Simulation summary

- Ta2Pd9Cu in P4/mmm: r²SCAN volume-normalised absorption cross-section of a small spherical particle in water over 400–700 nm 8.8 μm²/μm³, volume-normalised absorption cross-section of a small spherical particle in water over 700–1350 nm 2.3 μm²/μm³
- cubic Laves phase GdIr2: optB88-vdW net magnetic moment μ 2.3 μB per atom [observed: saturation moment per atom 2.3 μB (MgCu2 type, 0 K)]
- iridium trifluoride (10-14)/strontium telluride (100), fit 2: r²SCAN+rVV10 with HSE06 band edges valence band lineup (film measured from the substrate) -0.353 eV, conduction band lineup (film measured from the substrate) 0.680 eV
- Na4HgP2 in R-3m, La on Hg's site, in the growth that favours it most: r²SCAN+rVV10 with HSE06 band edges (remark: further charges may be stable) defect formation energy of the +1 charge state for EF at the valence band edge 0.96 eV, defect formation energy of the -1 charge state for EF at the valence band edge 3.62 eV
- C4H12Cl4FeN in Pma2: r²SCAN+rVV10 electron effective mass m* 21.00 m_e
- AlNbRu2 in P4/mmm: r²SCAN free-carrier plasma energy without interband screening 2.83 eV, minimum Drude plasma frequency over polarization directions 2.35 eV, lowest-energy plasmon 16.62 eV, threshold photon energy ħω_ib for interband absorption 0.35 eV, total solar absorptance of an opaque surface 45 %, visible light transmittance of a 10 nm film 12 %
- Ge2Hf2NbTi in P-4m2: PBEsol ΔHf -0.7 eV atom⁻¹
- Co4Cu3Ni6Pt in P1: r²SCAN net magnetic moment μ 0.9 μB per atom
- B2F10Li3Na in C2/m, -0.5% biaxial strain in the (001) plane: r²SCAN minimum optical phonon frequency ω_min at the Γ point (imaginary modes negative) 45.71 1/cm
- Nb6O in C2/m, (111) surface: PBEsol specific surface energy 2.7 J m⁻²
- Al3Ir2NiTi3 in P-62m, +3% biaxial strain in the (0001) plane: BEEF-vdW mean atomic volume 15 Å³/atom
- FeIrS4 in P2_1/c: r²SCAN Vzz(Fe) -2.93 ×10²¹ V/m², Fe-site field-gradient asymmetry parameter 0.24
- Ga2IrLaRh in P4/nmm: r²SCAN orbital-resolved DOS at EF for La 5d (eV⁻¹ per La atom) 0.48, orbital-resolved DOS at EF for La 4f (eV⁻¹ per La atom) 0.075, orbital-resolved DOS at EF for Rh 4d (eV⁻¹ per Rh atom) 0.20, orbital-resolved DOS at EF for Ir 5d (eV⁻¹ per Ir atom) 0.51, orbital-resolved DOS at EF for Ga 4s (eV⁻¹ per Ga atom) 0.053, orbital-resolved DOS at EF for Ga 4p (eV⁻¹ per Ga atom) 0.34
- HfNiGe in F-43m: r²SCAN shifted to the HSE06 gap direct absorption coefficient at 589 nm 45 per μm, maximum theoretical PV efficiency for a 0.5-micrometer-thick absorber (direct absorption only) 8.4 %
- HfTi3 in Pmmn: r²SCAN Vzz(Hf) 10.7 ×10²¹ V/m², Hf-site field-gradient asymmetry parameter 0.07, magnitude of CQ(Hf) 869 MHz, highest Hf NQR frequency 186 MHz
- CdMgS2 in C2/m: r²SCAN Vzz(Mg) 0.56 ×10²¹ V/m², Mg-site field-gradient asymmetry parameter 0.42, magnitude of CQ(Mg) 2.71 MHz, highest Mg NQR frequency 0.788 MHz, Vzz(Cd) 9.18 ×10²¹ V/m², Cd-site field-gradient asymmetry parameter 0.12
- BeS5Zn4 in I-4m2: HSE06 net magnetic moment μ 0.0 μB per atom
- wurtzite GaN in P63mc, As on N's site next to interstitial N: HSE06 (remark: As_N–N_i(+3) has rearranged away from the named sites) complex binding energy (positive if bound) for (As_{N}–N_{i})[3+] from As_{N}[1+] + N_{i}[2+] 1.62 eV
- Ba2TaO5 in Pnma: r²SCAN spin splitting between the valence band edges 0.14 eV, energy separation between the spin-up and spin-down conduction band minima 3.99 eV
- Ba4CaO12Sb3 in Im-3m: r²SCAN computed energy gap 0.0 eV
- MnF3 in P321: r²SCAN+U magnetic Curie temperature 125 K, molecular-field ordering temperature 178 K, ΘCW 178 K, spin-wave bandwidth 46 meV, magnon stiffness constant D 48 meV Å², exchange constant A 1.6 pJ/m [observed: MnF3 (C2/c): Curie-Weiss temperature 8 K (Curie-Weiss fit above about 50 K, magnetic susceptibility)]
- Al2RuTi in P-6m2: BEEF-vdW (remark: without LO-TO splitting) highest Γ-point phonon frequency 350 1/cm
- CeS6Sb3 in P2_1/m: r²SCAN+rVV10 mean Ce Bader volume 19.3 Å³, mean Sb Bader volume 23.3 Å³, mean S Bader volume 27.1 Å³
- B8NbV in C2/m, at 6 GPa: r²SCAN computed energy gap 0.0 eV